Computed values

At the r2SCAN+rVV10 level, CsSbH2Cl8 [P-1] shows a calculated band gap Eg of 2.47 eV.

At the r2SCAN meta-GGA level, Th6TcIn2 [P-62m] shows an average Bader volume of Th of 29.2 Å³, an average Bader volume of Tc of 24.5 Å³ and an average Bader volume of In of 30.9 Å³.

At the HSE06 hybrid DFT level, collinsite (Ca2Mg(PO4)2·2H2O) shows a calculated smallest direct gap of 7.61 eV and a calculated SOC-corrected band gap of 7.48 eV.

According to r2SCAN shifted to the HSE06 gap, Ag3Cl2F [#36] has a zero-frequency electronic refractive index of 2.01, a high-frequency dielectric constant ε∞ of 4.04, a refractive index at 589 nm of 2.08, a long-wavelength birefringence of 0.009, a 589 nm birefringence of 0.009 and a direct optical absorption onset E_onset at 1 μm⁻¹ of 2.91 eV.